{"formula": "Ni3MgB2", "sg": "P6_422", "xc": "r²SCAN", "combined compliance S11 + S12 (0 K) [1/TPa]": 2.27, "S13 at 0 K [1/TPa]": -0.50, "S33 at 0 K [1/TPa]": 2.44}
{"formula": "C40 TiSi2", "sg": "P6222", "xc": "r²SCAN", "combined compliance S11 + S12 (0 K) [1/TPa]": 2.68, "S13 at 0 K [1/TPa]": -0.25, "S33 at 0 K [1/TPa]": 2.47}
{"formula": "TiIn2O5", "sg": "Pnma", "xc": "r²SCAN", "S11 at 0 K [1/TPa]": 5.42, "S22 at 0 K [1/TPa]": 4.44, "S33 at 0 K [1/TPa]": 5.21, "S12 at 0 K [1/TPa]": -1.67, "S13 at 0 K [1/TPa]": -1.27, "S23 at 0 K [1/TPa]": -1.75}
{"formula": "2H-MoS2", "xc": "r2SCAN+rVV10", "combined compliance S11 + S12 (0 K) [1/TPa]": 3.58, "S13 at 0 K [1/TPa]": -1.32, "S33 at 0 K [1/TPa]": 27.9}
{"formula": "In8RhCe2", "sg": "P4/mmm", "xc": "r²SCAN", "combined compliance S11 + S12 (0 K) [1/TPa]": 7.71, "S13 at 0 K [1/TPa]": -2.66, "S33 at 0 K [1/TPa]": 10.5}
{"formula": "hexagonal Ge2Sb2Te5", "xc": "r2SCAN+rVV10", "combined compliance S11 + S12 (0 K) [1/TPa]": 12.8, "S13 at 0 K [1/TPa]": -7.34, "S33 at 0 K [1/TPa]": 37.9}
{"formula": "IrGe", "sg": "Pnma", "xc": "r²SCAN", "S11 at 0 K [1/TPa]": 3.84, "S22 at 0 K [1/TPa]": 11.6, "S33 at 0 K [1/TPa]": 6.98, "S12 at 0 K [1/TPa]": -2.90, "S13 at 0 K [1/TPa]": -0.24, "S23 at 0 K [1/TPa]": -5.22}
{"formula": "stannite SnZnCu2S4", "xc": "r²SCAN", "combined compliance S11 + S12 (0 K) [1/TPa]": 11.2, "S13 at 0 K [1/TPa]": -6.88, "S33 at 0 K [1/TPa]": 18.3}